Computed values

V3Mn2ReCo3Pt3 in P-1, triclinic (+1.5% isotropic strain within the (100) plane) was studied in GGA-PBEsol (remark: doubtful), where its density of states N(E) averaged over approximately E_F ± 0.4 eV equals 0.862 states/eV per atom, its spin polarisation near the Fermi level equals -3.58 %, its largest atomic spin magnetic moment equals 2.315 μ_B, its total energy per atom referenced to zero strain equals 8.711 meV/atom and its mean biaxial stress (tension positive) equals 7.199 GPa.
Pt substituting for Mn in MnAl in Pm-3m (12.5% Pt) was studied in LDA (VWN), where its density of states N(E) averaged over approximately E_F ± 0.4 eV equals 1.092 states/eV per atom, its spin polarisation near the Fermi level equals -53.58 %, its total magnetic moment per cell equals 13.05 μ_B and its largest atomic spin magnetic moment equals 2.298 μ_B.
YSn in Cmcm, orthorhombic was studied in r²SCAN, where its density of states N(E) averaged over approximately E_F ± 0.4 eV equals 0.509 states/eV per atom.
The neutral W vacancy (12-fold site) in NbW3 in P42/mmc, tetragonal (calculated in a cell of 32 atoms) was studied in r2SCAN+D3(BJ), where its density of states N(E) averaged over approximately E_F ± 0.4 eV equals 0.628 states/eV per atom.
Within LDA, Li3Si in Immm, orthorhombic is found to have a density of states N(E) averaged over approximately E_F ± 0.4 eV of 0.319 states/eV per atom.
Within r²SCAN, Au2Al in Cmc21, orthorhombic is found to have a density of states N(E) averaged over approximately E_F ± 0.4 eV of 0.185 states/eV per atom.
Within r²SCAN, a substitutional P impurity at the N site in Hf4CN in I41md, tetragonal (1 out of 6) is found to have a density of states N(E) averaged over approximately E_F ± 0.4 eV of 0.432 states/eV per atom.
Within r2SCAN+rVV10, ordered Cd0.5Hg0.5Se in R-3m, rhombohedral is found to have a density of states N(E) averaged over approximately E_F ± 0.4 eV of 0.381 states/eV per atom.